Computed values

When KZnSb (#216) is calculated with PET-OMat-S (machine-learned potential), the volume of the unit cell (Z = 4) is 347.6 Å³.